{"formula": "orthorhombic ZrGe₃O₈", "sg": "Cmmm, no. 65", "xc": "SevenNet-0 (machine-learned potential)", "cell volume V [Å³]": 255.9, "number of formula units Z": 2}
{"formula": "cubic Sr₂TiSnO₆ (strontium titanium tin oxide)", "sg": "Fm3̄m, no. 225", "xc": "DFT (LDA)", "cell volume (40 atoms) [Å³]": 488.3}
{"formula": "RuPdNi2", "sg": "P4/mmm", "xc": "HISS", "remark": "doubtful: a missing or small moment may come from starting with too little spin, or none", "unit cell volume [Å³]": 48.86, "number of formula units Z": 1, "volume per atom [Å³]": 12.21}
{"formula": "tetragonal bismuth oxytelluride", "sg": "I4/mmm, no. 139", "xc": "LAK", "volume of the unit cell (10 atoms) [Å³]": 214.7}
{"formula": "orthorhombic Os-Pt-Pb compound Os₄Pt₅Pb", "sg": "Cmmm, no. 65", "xc": "DFT-PBE", "unit cell volume [Å³]": 319.0, "number of atoms in the cell": 20}
{"formula": "rhombohedral Sc₆CrO₁₂ (scandium chromium oxide)", "sg": "R3̄, no. 148", "xc": "DFT-r2SCAN", "volume of the unit cell (hexagonal axes, Z = 3) [Å³]": 623.6, "volume per atom [Å³]": 10.94}
{"formula": "Hg2Zn3S4Se", "sg": "R3m", "xc": "Stillinger-Weber (force field)", "unit cell volume (hexagonal axes) [Å³]": 670.2, "number of atoms in the cell": 30}
{"formula": "orthorhombic TmFe₄Si₂ (thulium iron silicide)", "sg": "Pnnm, no. 58", "xc": "DFT-r2SCAN", "unit cell volume (Z = 2) [Å³]": 194.9}
{"formula": "YAl3Se6", "sg": "P21/m", "xc": "r2SCAN+rVV10", "unit cell volume (20 atoms) [Å³]": 522.4, "volume per atom [Å³]": 26.12}
{"formula": "Cd2Cl3Br", "sg": "Pmm2", "xc": "DFT (LDA)", "unit cell volume [Å³]": 146.8, "number of atoms in the cell": 6, "volume per atom [Å³]": 24.46}
{"formula": "hexagonal cadmium telluride", "sg": "P6₄22, no. 181", "xc": "DFT-PBE", "unit cell volume (6 atoms) [Å³]": 194.1}
{"formula": "tetragonal Ba-Rh-Sn compound BaRhSn", "sg": "P4/nmm, no. 129", "xc": "DFT-r2SCAN", "unit-cell volume [Å³]": 174.8, "number of atoms in the cell": 6, "volume per atom [Å³]": 29.14}
{"formula": "triclinic Pd-Ag-Zn compound Pd₂AgZn", "sg": "P1̄, no. 2", "xc": "SG4", "unit cell volume (Z = 1) [Å³]": 58.99}
{"formula": "Sc2Ti11Mo8Pt3B24", "sg": "Pmmm", "xc": "DFT-r2SCAN", "volume of the conventional unit cell [Å³]": 500.6, "number of atoms in the cell": 48}
{"formula": "Sc2Mg2Cu3", "sg": "R-3m", "xc": "DFT-r2SCAN", "cell volume V (hexagonal axes, Z = 3) [Å³]": 371.9}
{"formula": "orthorhombic TaW₃B₄ (tantalum tungsten boride)", "sg": "Imm2, no. 44", "xc": "DFT-r2SCAN", "unit cell volume [Å³]": 168.6, "number of atoms in the cell": 16}
{"formula": "ErP", "sg": "P63/mmc", "xc": "PET-OMat-S (machine-learned potential)", "unit cell volume [Å³]": 91.81, "number of atoms in the cell": 4}
{"formula": "trigonal Cs₄Zr₁₂C₉O₆", "sg": "P3̄, no. 147", "xc": "r2SCAN+rVV10", "unit cell volume (Z = 1) [Å³]": 800.4, "volume per atom [Å³]": 25.82}
{"formula": "tetragonal Ir₃Si (iridium silicide)", "sg": "I4/mcm, no. 140", "xc": "DFT-r2SCAN", "volume of the conventional unit cell (Z = 4) [Å³]": 219.4}
{"formula": "rhombohedral potassium hexafluoroantimonate", "sg": "R3̄, no. 148", "xc": "r2SCAN+rVV10", "unit cell volume (hexagonal axes) [Å³]": 340.8, "number of formula units Z": 3}
{"formula": "triclinic Bi₃OsO₈ (bismuth osmium oxide)", "sg": "P1̄, no. 2", "xc": "DFT-r2SCAN", "unit-cell volume (Z = 2) [Å³]": 329.5}
{"formula": "monoclinic Y₄ScInN₆ (yttrium scandium indium nitride)", "sg": "Pm, no. 6", "xc": "PET-MAD-S 1.6 (machine-learned potential)", "conventional cell volume [Å³]": 166.4, "number of formula units Z": 1}
{"formula": "A15 V3Pt", "sg": "Pm-3n", "xc": "BLYP", "volume of the conventional unit cell (Z = 2) [Å³]": 116.0}
{"formula": "GeS2", "sg": "Fdd2", "xc": "DFT-r2SCAN", "unit cell volume (72 atoms) [Å³]": 1999}
{"formula": "rhombohedral SrGeBr", "sg": "R3̄m, no. 166", "xc": "r2SCAN+rVV10", "unit cell volume (hexagonal axes, Z = 6) [Å³]": 540.8}
{"formula": "triclinic AuSeO₃", "sg": "P1̄, no. 2", "xc": "HSE06+D3", "unit cell volume (10 atoms) [Å³]": 155.4}
{"formula": "Hf3VCo2Ge3", "sg": "Amm2", "xc": "SevenNet-0 (machine-learned potential)", "unit-cell volume [Å³]": 283.2, "number of atoms in the cell": 18}
{"formula": "hexagonal manganese antimonide", "sg": "P6₃/mmc, no. 194", "xc": "MACE-MPA-0 (machine-learned potential)", "cell volume [Å³]": 80.74, "number of atoms in the cell": 4, "volume per atom [Å³]": 20.18}
{"formula": "Sc3Co2Zn", "sg": "P4/mmm", "xc": "N12", "unit cell volume (6 atoms) [Å³]": 94.75, "volume per atom [Å³]": 15.79}
{"formula": "tetragonal Ca₄AsSbO", "sg": "I4mm, no. 107", "xc": "PBEsol+D3", "volume of the unit cell (14 atoms) [Å³]": 325.4}
{"formula": "rhombohedral Nb₃P₆TeO₂₄", "sg": "R3, no. 146", "xc": "DFT-r2SCAN", "cell volume (hexagonal axes) [Å³]": 1480, "number of formula units Z": 3}
{"formula": "CsAgCl2", "sg": "I4/mcm", "xc": "r2SCAN+rVV10", "unit cell volume (Z = 4) [Å³]": 512.5, "volume per atom [Å³]": 32.03}